First-principles data

C$_{2}$H$_{8}$NNaO$_{6}$P$_{2}$ [P-1] was studied in r2SCAN+rVV10 (remark: without LO-TO splitting), where its highest-frequency Γ mode without LO–TO splitting equals 3256 1/cm.